DFT results

crystal optics for second-harmonic generation (r²SCAN+rVV10's bands, shifted to HSE06's gap) predicts that SrSn2Cl6 [P3] (wavelength: 1550) has a Poynting-vector walk-off ρ (optimal PM direction, λ = 1550 nm) of 2.5 degrees, a birefringence Δn at 1550 nm of 0.088 and a shortest phase-matching SHG output wavelength of 483 nm.